HSE06 predicts that the vacancy–S complex (V_O–S_O) in α-quartz SiO2 [P3221] (remark: S_O–v_O(-2) has rearranged away from the named sites; the host may rearrange around S_O–v_O(-2); shallow levels aren't counted) has a q_min (most negative stable charge) of -2 e.